First-principles data

KTlCu2Cl4 (I222) / LDA / calculated energy band gap: 2.37 eV
tetragonal Ag$_{2}$MgGaS$_{4}$ (I-4, #82) / HSE06 / calculated energy band gap: 0.00 eV
Rb2LaPaSe4 (P2/m) / r2SCAN+rVV10 / calculated energy band gap: 0.00 eV
triclinic ordered PtSe$_{0.25}$S$_{1.25}$Te$_{0.5}$ (P1, #1) / optB86b-vdW / calculated energy band gap: 0.00 eV
Yb2PdPtSb2 (P-4m2) / PBEsol / calculated energy band gap: 0.00 eV
Cs2PbUS4 (P2/m) / HSE06 / calculated energy band gap: 2.42 eV
orthorhombic CoPd$_{2}$Se$_{4}$ (Imma, #74) / HSE06 / calculated energy band gap: 0.00 eV
orthorhombic ordered ScSe$_{0.25}$S$_{0.75}$ (Cmmm, #65) / r2SCAN / calculated energy band gap: 0.00 eV
monoclinic La$_{3}$Pt$_{3}$InGaSn (Pm, #6), biaxial ε$_{∥}$ = -4.5%, (100) plane / r2SCAN+SOC / calculated energy band gap: 0.00 eV
hexagonal NbAu$_{2}$ (P6/mmm, #191) / r2SCAN / calculated energy band gap: 0.00 eV
Nb2MoRh (Fm-3m) / HSE06 / calculated energy band gap: 0.00 eV
triclinic C$_{24}$H$_{28}$I$_{2}$N$_{4}$Pd (P-1, #2) / r2SCAN+rVV10 / calculated energy band gap: 2.65 eV
Pb5S2SeTe2 (Imm2), (010) surface, 12.4 Å film / HSE06 / calculated energy band gap: 1.62 eV
tetragonal Rb$_{2}$OsO$_{2}$F$_{4}$ (I4/mmm, #139) / HSE06 / calculated energy band gap: 3.11 eV
rhombohedral Sc$_{8}$CN$_{3}$ (R-3m, #166) / r2SCAN / calculated energy band gap: 0.00 eV
tetragonal LaMnSb$_{2}$ (P4/nmm, #129) / r2SCAN+rVV10 / calculated energy band gap: 0.00 eV